Compound; Symmetry; Method; Magnetic moment [μB per formula unit]
Fe₅Co; P-3m1, no. 164; PBEsol+SOC; 13.58